{"compound": "ReAl12", "space_group": "Im-3", "method": "DFT-r2SCAN", "400–700 nm absorption cross section per volume of a sphere in water in the small-particle limit [μm²/μm³]": 7.3, "700–1350 nm absorption cross section per volume of a sphere in water in the small-particle limit [μm²/μm³]": 2.2}